## Ta2O5 (space group Cm)
r2SCAN results
phonon cutoff frequency: 958 cm^-1
maximum ω_LO(Γ): 954 cm^-1
mean phonon frequency: 392 cm^-1
Debye temperature θ_D from the average phonon frequency: 752 K
widest phononic band gap: 0 cm^-1
energy of zero-point lattice vibrations: 72.9 meV per atom

## triclinic C18H12N4 (space group P-1), pressure: 2 GPa
MVS results
hole conductivity effective mass (directional harmonic mean): 0.622 mₑ

## monoclinic ordered ZnSiAs0.5P1.5 (space group C2), self-trapped electron polaron
r2SCAN results
remark: no self-trapped carrier was found
self-trapping energy E_ST: 0.00 eV

## orthorhombic TmSnGe (space group Cmcm)
r2SCAN results
4s orbital population per Ge atom (occupied states): 1.4
centroid of the occupied Ge 4s PDOS (E_F = 0): -8.38 eV
4p orbital population per Ge atom (occupied states): 2.8
centroid of the occupied Ge 4p PDOS (E_F = 0): -2.79 eV

## PrAsO4 (space group I41/a), at 300 K
r2SCAN results
κ_ph: 8.3 W m-1 K-1
κ_L (isotopically pure): 8.3 W m-1 K-1
lattice thermal conductivity at a grain size of 100 nm: 5.4 W m-1 K-1
lattice contribution to the thermal diffusivity: 3.5 mm²/s
volumetric heat capacity at constant volume: 2.37 MJ/(m³ K)
heat-capacity-weighted phonon–phonon linewidth in per cent of frequency: 1.2

## rhombohedral YPd2Ga (space group R-3m)
r2SCAN results
V_zz(Ga): 10.4 ×10²¹ V/m²
Ga quadrupolar asymmetry parameter η_Q: 0.00
Ga quadrupolar coupling constant C_Q (absolute value): 42.8 MHz
max. NQR freq. (Ga): 21.4 MHz

## NdRhGe2 (space group Cmcm)
r2SCAN results
formation energy: -0.90 eV per atom

## trigonal ordered AgIn0.5Al0.5O2 (space group P-3m1), at 300 kelvin
r2SCAN results
percentage ratio of third-order to harmonic forces under classical thermal sampling: 17
percentage contribution of four-phonon processes to the scattering of heat-carrying phonons: 14
tunnelling contribution as a percentage of thermal conductivity: 1

## triclinic Tl2Ni(H2P2O7)2·2H2O (space group P-1)
r2SCAN+U+rVV10 results
second-order elastic constant C11: 81.7 GPa
second-order elastic constant C12: 11.8 GPa
second-order elastic constant C13: 13.1 GPa
second-order elastic constant C22: 51.8 GPa
second-order elastic constant C23: 13.6 GPa
second-order elastic constant C33: 57.2 GPa

## amorphous O66.67Si33.33, boron replacing silicon (BSi)
HSE06 results
remark: this method failed its lab check; a learned potential made the glass; HSE06 spreads holes too much in silica
std. dev. of the 0/-1 charge transition level (above VBM, over sites): 0.44 eV

## rhombohedral MnGeTe3 (space group R-3), 2D form, 1L nanosheet
HSE06 results
computed band gap: 0.00 eV

## trigonal Co3CuAl2 (space group P3m1)
v2-sregTM results
net magnetic moment μ: 0.67 Bohr magnetons per atom

## Cu (111) on TiO2 (001) (brookite type)
r2SCAN+rVV10 with HSE06 band edges results
Schottky barrier height for electrons: 0.61 eV

## tetragonal SrCa2F6 (space group I4/mmm)
r2SCAN results
V_zz(Sr): -3.35 ×10²¹ V/m²
Sr quadrupolar asymmetry parameter η_Q: 0.00
Sr quadrupolar coupling constant C_Q (absolute value): 24.7 MHz
max. NQR freq. (Sr): 4.12 MHz
V_zz(Ca): 0.47 ×10²¹ V/m²
Ca quadrupolar asymmetry parameter η_Q: 0.00

## monoclinic CaZn2(AsO4)2·4H2O (space group Pc)
r2SCAN results
energy above hull (E_hull): 11 meV per atom
cohesive energy: 4.01 eV per atom
mass density: 3.19 g cm⁻³

## hexagonal NaBeP (space group P-6m2), temperature: 300
Boltzmann equation in PET-MAD, on a structure that the potential relaxed and DFT didn't results
wave-like tunneling fraction of κ_L at room temperature from the Boltzmann transport equation with a machine learning potential: 0.00 %
Γ_4ph/Γ_total of heat-carrying modes (300 K, BTE, ML potential): 24.0 %
MFP below which phonons contribute 50% of κ_lat at room temperature (ML potential, BTE): 26.1 nm
phonon thermal conductivity along a at room temperature from the BTE with MLIP force constants: 24.09 W m-1 K-1
b-axis lattice thermal conductivity at room temperature (machine-learned interatomic potential, phonon BTE): 24.09 W m-1 K-1
lattice thermal conductivity along the c axis at room temperature (BTE, MLIP): 6.40 W m-1 K-1

## hexagonal DyAlB4 (space group P6/mmm)
r2SCAN results
mass density: 6.40 g cm⁻³
energy above the convex hull of competing phases: 223 meV per atom
density of states at the Fermi level: 0.21 per eV per atom

## orthorhombic TaMnFe (space group Imma)
PBEsol results
cell volume per atom: 12.5 Å³/atom

## orthorhombic Al5N2Sb3 (space group Imm2)
PBEsol results
cell volume per atom: 19.3 Å³/atom

## tetragonal Nb2RuCu (space group P4/mmm)
PBEsol results
bulk elastic modulus: 218 GPa

## wolframite-type InTaO4, (010) face
r2SCAN results
surface ionization potential: 7.31 eV

## TaMn2 (space group P63/mmc), (10-11) surface, ending in 2 Mn over Mn
r2SCAN results
WF: 4.44 eV

## tetragonal Mn6AlGe (space group P4/mmm)
r2SCAN results
plasma frequency ω_p: 2.77 eV
root-mean-square Fermi velocity: 3.02 ×10⁵ m/s
lowest plasma frequency ω_p: 2.77 eV
highest plasma frequency ω_p in any direction: 2.78 eV

## BaZn(BO3)F (space group P-6), La on Ba's site
r2SCAN with HSE06 band edges results
remark: further charges may be stable
unpaired electron count at charge +1: 0.00
unpaired electron count at charge 0: 1